monoclinic InSe (space group C2/m) / HSE06+D3 / volume of the unit cell (Z = 4) 225.6 Å³
trigonal Pb2S2SeZn (space group P3m1) / PBE+U / volume of the unit cell 146.7 Å³ / number of formula units Z 1
hexagonal HfInPd (space group P-62m) / PBEsol / volume of the unit cell (9 atoms) 167.0 Å³
orthorhombic AlDy2Ni2 (space group Immm) / r2SCAN / volume of the unit cell 183.9 Å³ / number of atoms in the cell 10
pyrite-type TiO2 (space group Pa-3) / PBE / volume of the unit cell (12 atoms) 117.4 Å³
trigonal S2TeY2 (space group P-3m1) / r2SCAN / volume of the unit cell (5 atoms) 133.2 Å³ / volume per atom 26.65 Å³
rhombohedral Ga (space group R-3m) / PET-OMAD-S (machine-learned potential) / volume of the unit cell (hexagonal axes) 159.9 Å³ / number of atoms in the cell 9
orthorhombic Ca3CuRh (space group Pmmn) / PBEsol / volume of the unit cell (10 atoms) 244.1 Å³ / volume per atom 24.41 Å³
In2GaN3 (space group P3m1) / PET-OMat-S (machine-learned potential) / volume of the unit cell 87.89 Å³ / number of atoms in the cell 6
monoclinic Mo4S7Se (space group Cm) / r2SCAN+D3(BJ) / volume of the unit cell 436.5 Å³ / number of formula units Z 2 / volume per atom 18.19 Å³
tetragonal Be2CuGaTe4 (space group I-4) / r2SCAN / volume of the unit cell (Z = 2) 397.8 Å³
monoclinic Ag7Sn3 (space group C2/m) / r2SCAN+rVV10 / volume of the unit cell (Z = 2) 380.6 Å³
triclinic AlAu4Cu5 (space group P-1) / r2SCAN / volume of the unit cell 142.1 Å³ / number of formula units Z 1
VWNi6 (space group P4/mmm) / r2SCAN / volume of the unit cell (Z = 1) 89.84 Å³
rhombohedral Cl6CrIn3 (space group R-3c) / r2SCAN+U+rVV10 / volume of the unit cell (hexagonal axes) 1665 Å³ / number of atoms in the cell 60
tetragonal CdCuMgSe4Zn (space group I-4) / r2SCAN+D4 / volume of the unit cell 386.3 Å³ / number of formula units Z 2
CuPt-ordered InAlP2 (space group R3m) / PBE / volume of the unit cell (hexagonal axes, 12 atoms) 281.7 Å³
triclinic PdTa4 (space group P-1) / PBEsol / volume of the unit cell 85.48 Å³ / number of atoms in the cell 5
trigonal MoSe4W (space group P-3m1) / PBE+D3(BJ) / volume of the unit cell 237.8 Å³ / number of atoms in the cell 12
zinc blende BeSe (space group F-43m) / PET-OMAD-S+D3(BJ) (machine-learned potential) / volume of the unit cell 130.8 Å³ / number of formula units Z 4
monoclinic As3In5Sb2 (space group C2) / r2SCAN / volume of the unit cell 620.9 Å³ / number of formula units Z 2
cubic BaBiCaO6Sn (space group F-43m) / r2SCAN / volume of the unit cell (Z = 4) 599.5 Å³
trigonal GeSi5 (space group P-3m1) / GFN1-xTB (tight binding) / volume of the unit cell 267.4 Å³ / number of atoms in the cell 12
monoclinic Ni3PtSi4 (space group Pm) / MS2 / volume of the unit cell 101.1 Å³ / number of atoms in the cell 8